Crystal, Space group, System, Functional, Remark, Result
In3IBrCl, #11, -, r2SCAN+rVV10, -, In 5s orbital occupancy per atom 1.8; barycentre of the filled part of the In 5s band referenced to the valence band edge Ev -3.21 eV; In 5p orbital occupancy per atom 1.0; I 5p orbital occupancy per atom 5.2; barycentre of the filled part of the I 5p band referenced to the valence band edge Ev -2.44 eV; Br 4p orbital occupancy per atom 5.3
ScInN2, Pmc21, (010) surface, r2SCAN, -, surface formation energy 1.4 J m⁻²
Na3MoO3F3, #146, conduction electrons, r2SCAN + spin-orbit coupling, -, absolute Seebeck coefficient S(T = 600 K) at doping level N = 1e+18 cm⁻³ -728 μV/K; absolute Seebeck coefficient S(T = 600 K) at doping level N = 1e+19 cm⁻³ -530 μV/K; absolute Seebeck coefficient S(T = 600 K) at doping level N = 1e+20 cm⁻³ -332 μV/K; absolute Seebeck coefficient S(T = 600 K) at doping level N = 1e+21 cm⁻³ -143 μV/K
SrGa2O4, #14, Ga interstitial (Ga_i), r2SCAN with HSE06 band edges, further charges may be stable, "zero-phonon line (ZPL) for hole capture at q = +1 2.53 eV; Franck–Condon shift for hole capture at charge +1 1.43 eV; mean phonon energy ħω for hole capture at q = +1 43 meV; lower bound to the Huang-Rhys S factor for hole capture at a centre in charge state +1 33.1; ΔEb (classical, nonradiative hole capture, q = +1) 0.21 eV; photoluminescence peak energy for radiative recombination of a valence-band hole with the defect in charge state +1 1.10 eV"
C3H9Cl3GaOP, #9, -, r2SCAN+rVV10, -, K/μ 2.13; longitudinal sound velocity 2.98 km/s; transverse wave speed cT 1.60 km/s; average sound velocity 1.79 km/s; Debye temperature 224 K; minimum phonon thermal conductivity 0.61 W/(m K)
Ti3Nb2Mo3, #71, -, r2SCAN, -, elastic stiffness constant C11 255 GPa; elastic stiffness constant C12 123 GPa; elastic stiffness constant C13 128 GPa; elastic stiffness constant C22 227 GPa; elastic stiffness constant C23 131 GPa; elastic stiffness constant C33 257 GPa
Sc5CuAl4, #123, -, r2SCAN, -, hyperbolic spectral bandwidth Δ(ħω) 0.00 eV; mean imaginary dielectric constant ε₂ due to interband transitions at wavelengths of 800 to 2500 nm 32
Sr2Pt6GeAs, #12, -, r2SCAN, -, L* 78; color coordinate a* 0.00; CIE b* 1; chroma C* 1
ZrNH, #216, -, PBEsol, -, VRH shear modulus G 103.4 GPa; polycrystalline Young's modulus (Hill) 265.4 GPa; c11 349.4 GPa; c12 130.8 GPa; c44 99.69 GPa
K2Na2GeO4, #12, -, GW (G0W0@r2SCAN), -, theoretical Eg^dir 2.293 eV
Ni3InTe2, #139, -, r2SCAN, -, net spin moment 0.2 μ_B/atom
MgCd7Te8, #216, -, r2SCAN+rVV10, -, modulus of rigidity (G) 13.5 GPa; Young's modulus 36.5 GPa; Poisson's ratio ν 0.36; calculated density 5.52 g/cm3; bulk modulus 42.1 GPa; universal anisotropy index A^U 0.99
YOsB4, #55, -, r2SCAN, -, elastic stiffness constant C44 171 GPa; elastic stiffness constant C55 184 GPa; elastic stiffness constant C66 229 GPa
CaLaAsTe, #160, absolute temperature 300 K, r2SCAN+rVV10, -, frequency ω at which the normalized cumulative κL reaches 50% 55 cm⁻¹; frequency ω at which the normalized cumulative κL reaches 90% 106 cm⁻¹
TiV2Se4, C2/m, -, r2SCAN, -, main component Vzz of the EFG tensor at Ti -4.23 ×10²¹ V/m²; electric field gradient asymmetry η at the titanium nucleus 0.94; Ti quadrupolar coupling constant CQ (absolute value) 25.3 MHz; highest Ti NQR frequency 4.90 MHz; main component Vzz of the EFG tensor at V 1.23 ×10²¹ V/m²; electric field gradient asymmetry η at the vanadium nucleus 0.47
SrTiO3, #74, Ti on the Sr site (Ti_Sr), DD-RSH-CAM, "further charges may be stable; By its imaginary polar vibration the perfect crystal would distort at 0 K, and these numbers are for the undistorted form", double donor level (2+/+) above Ev 2.55 eV
ScZrAuIn, #99, -, r2SCAN, -, Zr quadrupolar coupling constant CQ (absolute value) 17.4 MHz; highest Zr NQR frequency 5.22 MHz; main component Vzz of the EFG tensor at In -12.9 ×10²¹ V/m²; electric field gradient asymmetry η at the indium nucleus 0.00; In quadrupolar coupling constant CQ (absolute value) 241 MHz; highest In NQR frequency 40.1 MHz
KSe3, #5, -, r2SCAN + spin-orbit coupling, "The undoped crystal's own electrons and holes change the coefficient by 10 μV/K or more up to 10¹⁸ per cm³ at 600 K and up to 10¹⁹ at 900 K, and the second set's often at heavier doping and lower temperature too. Those values, of which some even have their sign reversed, hang on the gap, and on giving electrons and holes the same relaxation time. r2SCAN usually makes a gap too narrow. HSE06 gives these bands a gap of 1.12 eV", "S (undoped, third-best conducting axis, 300 K) 284 μV/K; S (undoped, third-best conducting axis, 600 K) 228 μV/K; S (undoped, third-best conducting axis, 900 K) 14 μV/K"
Sc8Ge3PSe4, #166, -, r2SCAN, -, average atomic basin volume of scandium from Bader analysis 11.3 Å3; average atomic basin volume of germanium from Bader analysis 30.1 Å3; average atomic basin volume of phosphorus from Bader analysis 28.7 Å3; average atomic basin volume of selenium from Bader analysis 29.9 Å3
LaIn4AgS8, #160, -, r2SCAN, -, hole effective mass mh* harmonically averaged over directions 0.853 m_0; ω_max(Γ) of the simulation cell 339.6 cm⁻¹; mixing energy relative to La5AgS8 and In5AgS8 in the F-43m structure 46.19 meV per atom
NiFe4W3O16, C2, -, r2SCAN+U, -, modulus of rigidity (G) 74 GPa; Young's modulus 195 GPa
Y8Sn5P, I-4, -, r2SCAN, -, N(EF) including spin-orbit coupling 0.61 per eV per atom
K6Ti2O7, #14, -, r2SCAN, -, bulk modulus 37 GPa
TaMoNiGa5, #25, -, mBEEF, -, "near-Fermi-level density of states (DOS, window half-width ≈ 0.2 eV) 0.469 states/eV per atom"